DFT results

RhHf (Immm, No. 71) / r²SCAN / colour parameter L*: 76 / CIELAB a*: 1 / yellowness (b*): 7 / CIELAB chroma C*: 7
SbO(AsO4) (P212121), Fe on Sb's site / r2SCAN with HSE06 band edges / (+/0) level relative to the valence band maximum: 0.86 eV / (+/0) level's depth below the conduction band minimum: 3.10 eV / (0/-) level relative to the valence band maximum: 2.35 eV / (0/-) level's depth below the conduction band minimum: 1.62 eV / (-/2-) level relative to the valence band maximum: 3.19 eV
RuLu3 (Pnma, No. 62) / r²SCAN / bulk modulus: 73 GPa
melilite-type ZnBa2Ge2O7, (100)-oriented surface, O termination above Ba, from the bulk band edges / r²SCAN / conduction band minimum below the vacuum level: 2.88 eV
NiHg2K2Br8 (P-1, No. 2) / r2SCAN+U+rVV10 / average Bader volume of K: 21.6 Å^3 / average Bader volume of Hg: 24.0 Å^3 / average Bader volume of Ni: 13.1 Å^3 / average Bader volume of Br: 35.6 Å^3
AgLaGe2S6 (C2/c, No. 15) / r²SCAN / ΔE_f: -0.84 eV atom⁻¹
V2NbO6 (P21212, No. 18) / r2SCAN+U / crystal density: 5.02 g/cm^3 / formation energy ΔE_cp relative to the most competing phases: 7 meV per atom
antiferrodistortive strontium titanium oxide, Li_Sr, in the growth that favours it most / r2SCAN with HSE06 band edges (remark: By its imaginary polar vibration the perfect crystal would distort at 0 K, and these numbers are for the undistorted form) / defect formation enthalpy with the Fermi energy at midgap: 1.09 eV
LaAgO2 (R-3m) / r²SCAN / crystal density: 5.96 g/cm^3 / formation energy ΔE_cp relative to the most competing phases: 22 meV per atom / cohesive energy: 5.48 eV atom⁻¹
PdMnP (Pmmn, No. 59), spins up-down-up-down / LDA+SOC (remark: doubtful: it includes the strain energy of another functional's geometry) / energy difference ΔE with respect to the FM-initialised solution: 137.7 meV per Mn atom
ScSiTe3 (P-31m, No. 162) / r2SCAN+rVV10 / bulk modulus divided by modulus of rigidity: 1.52 / longitudinal sound velocity: 3.15 km/s / speed of sound (transverse waves): 1.86 km/s / Debye velocity: 2.06 km/s / T_Debye: 197 K / amorphous limit of the lattice thermal conductivity: 0.39 W m⁻¹ K⁻¹
TiAl (titanium aluminide) (Fd-3m, No. 227) / r²SCAN / magnetic moment per atom: 0.71 μ_B/atom
W2CuBiO8 (P-1, No. 2) / r2SCAN with spin–orbit coupling (remark: The undoped crystal's own electrons and holes change the coefficient by 10 μV/K or more up to 10¹⁸ per cm³ at 600 K and up to 10¹⁹ at 900 K, and the second set's often at heavier doping and lower temperature too. Those values, of which some even have their sign reversed, hang on the gap, and on giving electrons and holes the same relaxation time. r2SCAN usually makes a gap too narrow. HSE06 gives these bands a gap of 1.81 eV; The holes are so heavy that they may hop rather than move in bands, which the calculation assumes) / intrinsic carrier conc. (T = 600 K): 7.5e+16 per cm³ / intrinsic carrier conc. (T = 900 K): 2.9e+18 per cm³
TbSeI (Pmmn) / r2SCAN+rVV10 / ΔE_f: -1.95 eV atom⁻¹
Pb4SSe3 (P21/m, No. 11) / r2SCAN+rVV10 (remark: doubtful) / reciprocal of the direction-averaged inverse hole effective mass: 0.129 mₑ
GaHfRh2 (Fm-3m, No. 225) / r²SCAN / average QTAIM charge of Rh: -1.02 e / average QTAIM charge of Hf: 1.73 e / average QTAIM charge of Ga: 0.31 e
Fe3Se4 (P63/m) / PET-OMat-S (machine-learned potential) / ΔE_f: -0.17 eV atom⁻¹; vs measured: Fe3Se4 (C2/m): formation enthalpy -50.7 kcal/mol (298 K)
AlSe (aluminum monoselenide) (R-3m, No. 166) / HSE06+D3(BJ) / calculated minimum direct band gap: 2.959 eV
GdLuO4 (Cm, No. 8) / SevenNet-0 (machine-learned potential) / V/N: 12.8 Å3/atom
Rh4Sc2GeSi (Amm2, No. 38) / r²SCAN / interband ε_2 at 3 eV: 13 / interband ε_2 at 5 eV: 12
Al3SiCP2N (Cm, No. 8) / MACE-MPA-0 (machine-learned potential) / ΔE_f: -0.43 eV atom⁻¹
Al2In4As3Sb3 (P3m1, No. 156) / rSCAN / calculated bandgap energy: 0.00 eV
Pd8La (I4/mmm, No. 139) / r²SCAN (remark: metallic, and in good metals electrons carry most of the heat) / bulk modulus divided by modulus of rigidity: 4.15 / longitudinal sound velocity: 4.16 km/s / speed of sound (transverse waves): 1.78 km/s / Debye velocity: 2.01 km/s / T_Debye: 235 K / amorphous limit of the lattice thermal conductivity: 0.66 W m⁻¹ K⁻¹
2H-CuScO2 (P63/mmc), self-trapped hole / r²SCAN (remark: no self-trapped carrier was found) / polaron stabilization energy: 0.00 eV